DFT results

According to HSE06+D3(BJ), MoS$_{8}$V$_{2}$W in Pmm2 (cell parameters taken from Ta$_{2}$MoWS$_{8}$) has a calculated band gap of 0.00 eV.
At the r²SCAN level, MgO$_{6}$Si$_{2}$Zn orthopyroxene shows an energy above hull of 6 meV/atom, a cohesive energy of 5.73 eV/atom and a density of 3.72 g/cm³.
According to r²SCAN, the (10$\bar{1}$0) surface of AsCrPd in P$\bar{6}$2m (16.8 Å slab) has a calculated band gap of 0.00 eV.
At the r2SCAN+U level, a chemically disordered alloy of Mo$_{x}$Sn$_{1-x}$O$_{2}$ (x = 0.25) in P4$_{2}$/mnm shows a volume of 12.0 Å³/atom.
According to r2SCAN on a learned potential's paths, Zn vacancy migration in SSe$_{3}$Zn$_{4}$ in P$\bar{4}$3m (ion charge: 2, path: the easiest) has a migration barrier of 1.16 eV.
According to HSE, CaO$_{12}$Sn$_{3}$Ti$_{4}$ in Pmmn has a calculated band gap of 2.81 eV.
According to r²SCAN, Mn$_{3}$RuTa$_{2}$ in P6$_{3}$/mmc has a bulk modulus of 177 GPa.
According to r2SCAN+rVV10, Al$_{2}$PSb in I$\bar{4}$2d has a shear modulus of 41 GPa and a Young's modulus of 103 GPa.